Calculated properties

r²SCAN gives Ho2ZnTiO6 (space group Pmc21) a unit cell volume (60 atoms) of 755.4 Å³.
r²SCAN gives ZrCrP (space group Pnma) a unit cell volume of 184.6 Å³ and a number of formula units Z of 4.
r2SCAN+rVV10 gives Cs2Ag3TeBr3 (space group Pmm2) a cell volume (9 atoms) of 294.5 Å³ and a volume per atom of 32.72 Å³.
LDA predicts that BaYNO (space group P4/mmm) has a unit cell volume of 69.40 Å³, a number of atoms in the cell of 4 and a volume per atom of 17.35 Å³.